CeGdCu2O2Se2 (P4mm); DFT (r2SCAN); modulus of the copper nuclear quadrupole coupling e²Qq/h: 2.62 MHz; highest-frequency Cu NQR line: 1.31 MHz; Vzz(O): -1.06 ×10²¹ V/m²; EFG asymmetry parameter η at the O site: 0.32; modulus of the oxygen nuclear quadrupole coupling e²Qq/h: 0.654 MHz; highest-frequency O NQR line: 0.192 MHz
HgGa4P4Se (R3m); DFT (r2SCAN) (remark: signs depend on the cell's orientation); d33 (SHG): 85.3 pm/V; d22 (SHG): -54.3 pm/V; d31 (SHG): -40.3 pm/V
K3Mg2CdCl9 (P-3m1); r2SCAN+rVV10; mean atomic volume: 25.2 A^3/atom
HfTe3 (001) (P21/m) deposited on CaPdF6 (01-12) (R-3); r2SCAN+rVV10 (remark: this method failed a lab check: work of separation); ideal work of separation: 0.343 J/m^2
CrMnP (Pnma); DFT (r2SCAN); Cr 3d partial density of states at the Fermi level per eV per Cr atom: 0.45; Mn 3d partial density of states at the Fermi level per eV per Mn atom: 0.56; P 3p partial density of states at the Fermi level per eV per P atom: 0.086
MgNb2O6 (P42/mnm); r2SCAN shifted to the HSE06 gap; long-wavelength refractive index: 2.25; optical dielectric constant: 5.05; index of refraction at 589 nm: 2.33; long-wavelength Δn: 0.095; Δn at 589 nm: 0.097; Abbe no.: 20
La6AsP2Te3 (C2/m); r2SCAN+rVV10; Te 5p partial density of states at the Fermi level per eV per Te atom: 0.072
UO2I (Cmcm); r2SCAN+rVV10; energy above hull (E_hull): 0.0 meV/atom; cohesive energy (E_coh): 6.10 eV atom⁻¹; density ρ: 7.18 g/cm^3; formation energy per atom including spin-orbit coupling: -2.845 eV atom⁻¹
RhIr2Al4 (R-3m); hybrid DFT (HSE06); density of electronic states g(E) within roughly 0.2 eV on either side of the Fermi level: 0.360 states/eV per atom
LaCo3SiB (P6/mmm); DFT (r2SCAN); Vzz(B): -0.05 ×10²¹ V/m²; EFG asymmetry parameter η at the B site: 0.00; modulus of the boron nuclear quadrupole coupling e²Qq/h: 0.051 MHz; highest-frequency B NQR line: 0.025 MHz
VTc2O9 (Cmc21); r2SCAN+rVV10 shifted to the HSE06 gap; calculated absorption threshold measured from the band-gap energy: 0.00 eV; direct absorption edge (α = 10 μm⁻¹): 2.20 eV; absorption coefficient at 589 nm from direct transitions: 0.00 per μm; ideal solar cell efficiency for a 0.5 μm thick absorber with direct absorption only: 18.3 %
Y4NiAu3 (Amm2); DFT (r2SCAN); enthalpy of formation: -0.80 eV atom⁻¹
VPt3 (Pm-3m), -3% uniaxial strain along [001]; CHGNet 0.3.0 (machine-learned potential); lowest zone-center optical phonon frequency (negative if imaginary): 43.08 cm⁻¹
Au2CaSiS4 (Pmn21); DFT (r2SCAN) (remark: doubtful); direction-averaged hole mass mh (harmonic mean): 0.881 m₀
6H-Ba3InIr2O9; DFT (r2SCAN); density of states at the Fermi level: 0.26 per eV per atom
InSnAs (Imm2); r2SCAN+rVV10; mean atomic volume: 30.4 A^3/atom